Computed values

crystal  symmetry  case  functional  result
Hg4CdTe5  P3m1  -  r2SCAN+rVV10  mean Bader charge on mercury atoms 0.18 e; mean Bader charge on cadmium atoms 0.60 e; mean Bader charge on tellurium atoms -0.26 e
RbCuHfSe2S  #63  T/K = 300  r²SCAN  lattice thermal conductivity 2.1 W/mK; lattice thermal conductivity without isotope scattering 2.1 W/mK; polycrystalline lattice thermal conductivity (100 nm grain size) 1.7 W/mK; thermal diffusivity α (lattice only) 1.3 mm²/s; volumetric heat capacity at constant volume 1.64 MJ/(m³ K); heat-capacity-weighted mean anharmonic linewidth relative to frequency (%) 3.7
(31-1) Y2Rh2In3 surface  #12  terminated by Rh over Y  r²SCAN  direction-averaged surface stress (tensile positive) 1.2 N/m
NbV3Mn4  #47  -  r²SCAN  interband ε_2 at 3 eV 23; interband ε_2 at 5 eV 10